First-principles data

EuMgH4 (space group Cmc2_1)
functional: r²SCAN
elastic stiffness constant C11: 103 GPa
elastic stiffness constant C12: 16.6 GPa
elastic stiffness constant C13: 43.9 GPa
elastic stiffness constant C22: 68.5 GPa
elastic stiffness constant C23: 23.2 GPa
elastic stiffness constant C33: 59.0 GPa

LaSO (space group Cmce), -3.6% biaxial strain in the (010) plane, other dimensions held
functional: PET-OMAD-S (machine-learned potential)
E_strain: 28.11 meV/atom
mean in-plane normal stress in the tension-positive convention: -6.869 GPa

TiMo2C3 (space group P6_3/mmc)
functional: r²SCAN
bulk modulus K: 332 GPa

CuAuIn2Se4 (space group I-42m), mobile electrons
functional: HSE06 with spin–orbit coupling
peak relaxation-time-normalized power factor at 300 K: 0.78 ×10¹⁰ W/(m K² s)
peak relaxation-time-normalized power factor at 600 K: 2.1 ×10¹⁰ W/(m K² s)
peak relaxation-time-normalized power factor at 900 K: 4.4 ×10¹⁰ W/(m K² s)